* Mn5B6 (Cmmm), u: 6.0, double counting: fixed, bands: pbesol, kelvin: 300: PBEsol+DMFT at 300 K with U = 6 eV and a fixed double counting, paramagnetic DMFT bandgap E_g in the PM phase 0.0 eV, max. long-lived local moment m_z (DMFT, PM phase) 1.43 μB, largest equal-time local moment along one axis in DMFT 2.36 μB